Computed values

RbBa2Mg2F9 in R3m | DFT-r2SCAN | E above hull 11 meV atom⁻¹ | cohesive energy Ec 5.03 eV/atom | crystal density 4.79 g/cm^3
SrCa₂Rh in Pnma | DFT-r2SCAN | E above hull 34 meV atom⁻¹ | cohesive energy Ec 3.10 eV/atom | crystal density 3.56 g/cm^3
ZnSn₂Br₆ in C2/c | r²SCAN+rVV10 | E above hull 52 meV atom⁻¹ | cohesive energy Ec 2.79 eV/atom | crystal density 4.40 g/cm^3 | formation energy with SOC -0.832 eV/atom
ordered K₀.₅Na₀.₅F in R-3m | DFT-r2SCAN | E above hull 38 meV atom⁻¹ | cohesive energy Ec 3.82 eV/atom | crystal density 2.73 g/cm^3
Au3SbS3 in R3c | DFT-r2SCAN | E above hull 3 meV atom⁻¹ | cohesive energy Ec 3.27 eV/atom | crystal density 8.38 g/cm^3 | formation energy with SOC -0.158 eV/atom
Na6CdCl8 in Fm-3m | DFT-r2SCAN | E above hull 0.0 meV atom⁻¹ | cohesive energy Ec 3.15 eV/atom | crystal density 2.51 g/cm^3
C₂₉H₃₅NO₆ in P1 | r²SCAN+rVV10 | E above hull 164 meV atom⁻¹ | cohesive energy Ec 4.83 eV/atom | crystal density 1.30 g/cm^3
ZnIn₂SnCl₆ in P1 | r²SCAN+rVV10 | E above hull 58 meV atom⁻¹ | cohesive energy Ec 2.99 eV/atom | crystal density 3.68 g/cm^3 | formation energy with SOC -1.154 eV/atom
BaSrMgSbP in Cmc2₁ | r²SCAN+rVV10 | E above hull 19 meV atom⁻¹ | cohesive energy Ec 3.67 eV/atom | crystal density 4.17 g/cm^3 | formation energy with SOC -1.202 eV/atom
Sn₃S₂Cl₂ in C2/m | r²SCAN+rVV10 | E above hull 55 meV atom⁻¹ | cohesive energy Ec 3.50 eV/atom | crystal density 4.34 g/cm^3 | formation energy with SOC -0.754 eV/atom
C₁₉H₁₃ClF₂N₂O₂ in P-1 | r²SCAN+rVV10 | E above hull 313 meV atom⁻¹ | cohesive energy Ec 5.21 eV/atom | crystal density 1.57 g/cm^3
InGaTeSe in P3m1 | r²SCAN+rVV10 | E above hull 97 meV atom⁻¹ | cohesive energy Ec 3.18 eV/atom | crystal density 5.43 g/cm^3 | formation energy with SOC -0.459 eV/atom
Ba₃BiSb in P2₁/c | r²SCAN+rVV10 | E above hull 36 meV atom⁻¹ | cohesive energy Ec 3.61 eV/atom | crystal density 5.47 g/cm^3 | formation energy with SOC -1.196 eV/atom
HfO₂ in P2₁2₁2 | DFT-r2SCAN | E above hull 81 meV atom⁻¹ | cohesive energy Ec 7.74 eV/atom | crystal density 10.72 g/cm^3 | formation energy with SOC -3.716 eV/atom [experimental value: HfO2 (monoclinic, P21/c): cohesive energy 7.81 eV per atom (atomization enthalpy at 298 K, thermochemical cycle), formation enthalpy -1144.7 kJ/mol (298 K); HfO2 (phase not stated): density 10 g/cm³]
TlVW₂O₈ in P-3m1 | r²SCAN+U | E above hull 42 meV atom⁻¹ | crystal density 5.97 g/cm^3
KAg2YCl6 in R3 | r²SCAN+rVV10 | E above hull 45 meV atom⁻¹ | cohesive energy Ec 3.74 eV/atom | crystal density 3.47 g/cm^3
Na₃Ni₂CoO₆ in C2/m | r²SCAN+U | E above hull 34 meV atom⁻¹ | crystal density 4.79 g/cm^3
RbLiBeI₄ in P2₁/m | r²SCAN+rVV10 | E above hull 28 meV atom⁻¹ | cohesive energy Ec 2.89 eV/atom | crystal density 4.05 g/cm^3 | formation energy with SOC -1.133 eV/atom
ZnMn₃O₇ in R-3 | r²SCAN+U | E above hull 20 meV atom⁻¹ | crystal density 4.83 g/cm^3
K₂SrThTe₄ in P2/m | r²SCAN+rVV10 | E above hull 9 meV atom⁻¹ | cohesive energy Ec 4.12 eV/atom | crystal density 4.93 g/cm^3 | formation energy with SOC -1.600 eV/atom
LiLa₂ScS₅ in Cmc2₁ | DFT-r2SCAN | E above hull 43 meV atom⁻¹ | cohesive energy Ec 5.39 eV/atom | crystal density 4.20 g/cm^3
LaGdHf₂O₇ in Imma | DFT-r2SCAN | E above hull 1 meV atom⁻¹ | cohesive energy Ec 7.51 eV/atom | crystal density 8.40 g/cm^3 | formation energy with SOC -3.819 eV/atom
KBeCmF₆ in P2₁/m | DFT-r2SCAN | E above hull 1 meV atom⁻¹ | cohesive energy Ec 5.30 eV/atom | crystal density 5.40 g/cm^3 | total magnetic moment 0.00 μB per formula unit | formation energy with SOC -3.764 eV/atom
CaTi₂O₅ in Cmcm | DFT-r2SCAN | E above hull 108 meV atom⁻¹ | cohesive energy Ec 6.51 eV/atom | crystal density 3.02 g/cm^3